Simulation summary

Crystal	Space group	Method	Remark	Result
Fe4Zr2Ge5	Ibam	PBE	-	unit cell volume 659.1 Å³; number of atoms in the cell 44
MoSeTe	P1	rev-vdW-DF2	-	unit cell volume (Z = 4) 282.3 Å³
Bi5Sb3S12	Pm	PBEsol	-	unit cell volume (20 atoms) 480.1 Å³; volume per atom 24.00 Å³
cobalt(II) oxide (CoO)	C222_1	r2SCAN+U	-	unit cell volume 232.8 Å³; number of atoms in the cell 24
BC8 tin	-	r2SCAN	-	unit cell volume 515.2 Å³; number of atoms in the cell 16
CsRbSeO4	C2/m	r2SCAN	-	unit cell volume 575.4 Å³; number of formula units Z 4
TbDy3Al8	R3m	r2SCAN	-	unit cell volume (hexagonal axes) 721.4 Å³; number of formula units Z 3
CaZn2GaAl	I-4m2	PET-OMat-S (machine-learned potential)	-	unit cell volume (10 atoms) 194.2 Å³
Ga5AlSb6	P3m1	PBEsol	-	unit cell volume 343.9 Å³; number of atoms in the cell 12
Pd2AgSn	P-6m2	PET-OMat-S (machine-learned potential)	-	unit cell volume 79.89 Å³; number of formula units Z 1; volume per atom 19.97 Å³
CuInAl4S8	R3m	r2SCAN	-	unit cell volume (hexagonal axes) 777.0 Å³; number of formula units Z 3
Ti3Pd5	P4/mmm	r2SCAN+SOC	-	unit cell volume 122.8 Å³; number of atoms in the cell 8
VFeSb	P6_3/mmc	PBEsol	-	unit cell volume 85.08 Å³; number of formula units Z 2
InGaSSe	P2/m	r2SCAN	doubtful: it relaxed to a cell whose proportions differ from the given one's by over 8%	unit cell volume 204.2 Å³; number of atoms in the cell 8; volume per atom 25.53 Å³
PdNiGe	P6_3/mmc	PBE	-	unit cell volume (6 atoms) 84.44 Å³
MnCo6	Cmcm	MEAM (force field)	-	unit cell volume (Z = 4) 320.1 Å³
Cu23MgO24	P-1	r2SCAN+U	-	unit cell volume 498.2 Å³; number of formula units Z 1
HfZrTi2N2	Pm	TM	-	unit cell volume 83.78 Å³; number of formula units Z 1
IrMn8	I4/mmm	HSEsol	not the ground state; doubtful	unit cell volume (Z = 2) 188.2 Å³
SnSi13	R3m	r2SCAN+rVV10	-	unit cell volume (hexagonal axes, 42 atoms) 880.1 Å³
iron(III) selenide (Fe2Se3)	Pmmn	PBE	-	unit cell volume (10 atoms) 253.1 Å³
ordered In0.5Ga0.5N	P3m1	PBEsol	-	unit cell volume 53.56 Å³; number of atoms in the cell 4
Li2Ni2TiO5	C2/c	r2SCAN+U	-	unit cell volume (Z = 4) 350.4 Å³
Na2BeGeAs2	P3m1	r2SCAN	-	unit cell volume (6 atoms) 127.4 Å³; volume per atom 21.23 Å³